Computed values

| crystal | symmetry | system | method | remark | energy of formation [eV/atom] |
|---|---|---|---|---|---|
| Y3Ni6Ga2 | Im-3m | - | r2SCAN | - | -0.52 |
| Ba35PdO36 | Amm2, #38 | - | r2SCAN | - | -2.68 |
| CrNi4Cu | P4/mmm | - | r2SCAN | - | 0.04 |
| TlC6OF5 | P-1, #2 | - | r²SCAN+rVV10 | - | -0.88 |
| Nb2CoAl3 | R-3m, #166 | - | LDA | doubtful: it includes the strain energy of another functional's geometry | -0.44 |
| RhAl3 | P63/mmc, #194 | - | SCAN | doubtful: it includes the strain energy of another functional's geometry | -0.78 |
| Ru5Pt7 | Cm, #8 | - | r2SCAN | - | -0.02 |
| GaAl2N2P | P3m1, #156 | - | r²SCAN-L | doubtful: it includes the strain energy of another functional's geometry | -0.70 |
| MgLu2Ag | Fm-3m, #225 | - | AM05 | - | -0.12 |
| KCuZrSe3 | Cmcm, #63 | - | r2SCAN | - | -1.33 |
| Na5CuO4 | C2/m, #12 | - | r²SCAN+D3(BJ) | - | -1.30 |
| RhTeS | P21/c, #14 | - | r2SCAN | - | -0.41 |
| ZrSeCl | Pmmn, #59 | - | r²SCAN+rVV10 | - | -1.82 |
| Fe5NiPt6 | Immm, #71 | - | SevenNet-l3i5 (machine-learned potential) | not the ground state | -0.25 |
| TlMnF4 | C2/c, #15 | - | r²SCAN+U | - | -2.57 |
| Nd2Zn6Sn3 | P-62m, #189 | - | r2SCAN | - | -0.37 |
| Ca3InGa2 | P4/mmm, #123 | - | r2SCAN | - | -0.51 |
| C4H4Br2O4 | P21/c, #14 | - | r²SCAN+rVV10 | - | -0.65 |
| Al23Sn12BAs23N | P3, #143 | without spin polarization | r²SCAN+rVV10 | - | -0.38 |
| Hg2CrTa2Se6 | C2/m, #12 | - | r²SCAN+rVV10 | - | -0.65 |
| HfRhPdGa | I-4m2, #119 | - | r2SCAN | - | -0.84 |
| Fe2CrAl | F-43m, #216 | - | r2SCAN | - | -0.04 |
| ordered In0.5Al0.5Se | C2/c, #15 | - | SevenNet-l3i5 (machine-learned potential) | doubtful: it relaxed to a cell whose proportions differ from the given one's by over 8% | -0.70 |
| Y3Al3Ge2 | Cmcm, #63 | - | r2SCAN | - | -0.65 |
| ZnRe2O8 | P-3m1 | - | r²SCAN+rVV10 | - | -1.74 |
| ScInN2 | P-4m2 | - | SevenNet-l3i5 (machine-learned potential) | - | -0.79 |
| ordered TiS0.5Se1.5 | P-1, #2 | - | LDA | doubtful: it includes the strain energy of another functional's geometry | -1.19 |
| Cu5In3 | Pm | - | r2SCAN | - | 0.03 |
| Sr2PtZn6 | P-3m1, #164 | - | r2SCAN | - | -0.35 |
| Na2PbRu3O8 | R3m, #160 | - | r2SCAN | - | -1.30 |
| C8H14CdO12 | P-1, #2 | - | r²SCAN+rVV10 | - | -0.86 |
| CePuPBr2 | P3m1, #156 | - | r²SCAN+rVV10 | - | -1.84 |